ZrTaW in Imma, orthorhombic was studied in EAM (force field), where its cell volume V equals 234.7 Å³ and its number of atoms in the cell equals 12.
Within B3LYP, Nb₃Se₅Cl₇ in P2₁/m, monoclinic (remark: it relaxed far from the starting structure) is found to have a cell volume of 1790 Å³, a number of atoms in the cell of 30 and a volume per atom of 59.68 Å³.
BaB₂C₄ in Cmcm, orthorhombic was studied in r²SCAN+rVV10, where its conventional cell volume equals 373.2 Å³, its number of formula units Z equals 4 and its volume per atom equals 13.33 Å³.
Within r²SCAN+D4, CaMg2As2 in P-3m1 is found to have a unit cell volume (5 atoms) of 115.3 Å³ and a volume per atom of 23.06 Å³.
Y₃NiAl₃Ge₂ in P6̄2m, hexagonal was studied in DFT-PBEsol, where its unit cell volume equals 169.3 Å³, its number of atoms in the cell equals 9 and its volume per atom equals 18.81 Å³.
Within DFT-PBEsol, Re₆MnB₃ in P6₃mc, hexagonal is found to have a cell volume of 228.4 Å³ and a number of atoms in the cell of 20.
Within DFT-r2SCAN, CaSO in Imm2, orthorhombic is found to have a cell volume (6 atoms) of 109.2 Å³.
α-CdP₂ was studied in r²SCANh, where its unit-cell volume equals 279.6 Å³ and its number of formula units Z equals 4.